Computed values

[DFT-r2SCAN] Ga3Ge6Ni13 (P3121): volume = 12 Å³ per atom
[DFT-PBEsol] Tb2CuInC (P4/mmm): volume = 19 Å³ per atom
[r2SCAN+rVV10] C16H17NO4SZn (P21): volume = 10 Å³ per atom
[PET-MAD-S 1.6 (machine-learned potential)] Ba2Ga3Al (Cm): volume = 27 Å³ per atom
[DFT-r2SCAN] YPt2Zn (R-3m): volume = 19 Å³ per atom
[HSEsol] FeLu4Zn3 (P4/mmm): volume = 20 Å³ per atom
[revPBE0] B6Sr (Pm-3m): volume = 11 Å³ per atom
[DFT-r2SCAN] CaCuIn (Pnma): volume = 22 Å³ per atom
[PET-OMAD-S (machine-learned potential)] Cs6F2O8STe (F-43m), (111) biaxial strain, ε = -1.5%: volume = 24 Å³ per atom
[DFT-r2SCAN] LiZn(CO3)(OH) (Pmn21): volume = 10 Å³ per atom
[r2SCAN+rVV10] Ca2In2S5 (P-3m1): volume = 25 Å³ per atom
[DFT-PBEsol] AlBaO4Pr (Cmcm): volume = 13 Å³ per atom
[PBEsol+U] LaLuO8V2 (I-4m2): volume = 14 Å³ per atom
[DFT-PBEsol] ClCsO6Pd (P312): volume = 15 Å³ per atom
[DFT-r2SCAN] Fe7Al (I4/mmm): volume = 12 Å³ per atom
[DFT-r2SCAN] AgGa5Y (P4/mmm): volume = 19 Å³ per atom